Simulation summary

Task: estimate the r2SCAN + SOC result for hexagonal CaZnSi (space group P6_3/mmc, #194) (remark: The undoped crystal's own electrons and holes change the coefficient by 10 μV/K or more up to 10²⁰ per cm³ at 300 K, up to 10²⁰ at 600 K and up to 10²⁰ at 900 K, and the second set's often at heavier doping and lower temperature too. Those values, of which some even have their sign reversed, hang on the overlap, and on giving electrons and holes the same relaxation time. r2SCAN can close a real gap. HSE06 gives these bands no gap).
Answer: undoped carriers of each sign (300 K) 2.9e+20 per cm³, undoped carriers of each sign (600 K) 3.4e+20 per cm³ and undoped carriers of each sign (900 K) 4.2e+20 per cm³

Q: What does HSE06 + SOC give for Ba5ZrN4F2 (space group Amm2)?
A: The undoped carriers of each sign (900 K) is 1.5e+15 per cm³.

Q: What does r2SCAN + SOC give for monoclinic Ba2GaSnAs (space group P2_1/m, #11) (remark: The undoped crystal's own electrons and holes change the coefficient by 10 μV/K or more up to 10¹⁹ per cm³ at 300 K, up to 10²⁰ at 600 K and up to 10²⁰ at 900 K, and the second set's often at heavier doping and lower temperature too. Those values hang on the gap, and on giving electrons and holes the same relaxation time. r2SCAN usually makes a gap too narrow. HSE06 gives these bands a gap of 0.22 eV)?
A: The undoped carriers of each sign (300 K) is 8.1e+18 per cm³, the undoped carriers of each sign (600 K) is 3.3e+19 per cm³ and the undoped carriers of each sign (900 K) is 7.6e+19 per cm³.

Task: estimate the HSE06 + SOC result for hexagonal YAuGe (space group P6_3mc, #186).
Answer: undoped carriers of each sign (300 K) 1.4e+20 per cm³, undoped carriers of each sign (600 K) 1.8e+20 per cm³ and undoped carriers of each sign (900 K) 2.4e+20 per cm³

Q: What does r2SCAN + SOC give for LaYCu2O2Se2 (space group P4mm)?
A: The undoped carriers of each sign (900 K) is 2.4e+15 per cm³.

Q: What does HSE06 + SOC give for tetragonal AgIn3P2Te2 (space group P-4m2, #115)?
A: The undoped carriers of each sign (300 K) is 1.4e+13 per cm³, the undoped carriers of each sign (600 K) is 2.3e+16 per cm³ and the undoped carriers of each sign (900 K) is 4.1e+17 per cm³.